Computed values

Crystal  Symmetry  Functional  Undoped Seebeck coefficient at 900 K in the density-of-states scattering model [μV/K]
AsOSbSr$_4$  I4mm, no. 107  HSE06+SOC  -740